Simulation summary

Calculations on wurtzite GaP [No. 186] with r2SCAN+D3(BJ)-ATM yield a conventional cell volume of 80.16 Å³ and a number of atoms in the cell of 4.

With r²SCAN, we obtain for Ti<sub>2</sub>Mn<sub>2</sub>Co<sub>2</sub>GaAl [No. 115] (remark: doubtful) a conventional cell volume of 108.3 Å³, a number of atoms in the cell of 8 and a volume per atom of 13.54 Å³.

Calculations on ScCl<sub>3</sub> [No. 148] with r2SCAN+rVV10 yield a conventional cell volume (hexagonal axes, Z = 6) of 613.2 Å³ and a volume per atom of 25.55 Å³.

Calculations on Fe<sub>3</sub>Pt<sub>2</sub>Pd<sub>3</sub>Ni<sub>4</sub> [No. 10] with GGA-PBEsol yield a conventional cell volume (12 atoms) of 152.1 Å³ and a volume per atom of 12.68 Å³.